First-principles data

1. Co3Sn(PO4)4 (Pm): r2SCAN+U shifted to the HSE06 gap refractive index at 589 nm (along a) 2.00, refractive index at 589 nm (along b) 2.04, refractive index at 589 nm (perpendicular to the ab plane) 2.30
2. C<sub>6</sub>O<sub>3</sub>N<sub>6</sub> (P2<sub>1</sub>, #4): r2SCAN+rVV10 shifted to the HSE06 gap refractive index at 589 nm (along b) 1.70, refractive index at 589 nm (at 19° from c) 1.81, refractive index at 589 nm (at 37° from a) 2.17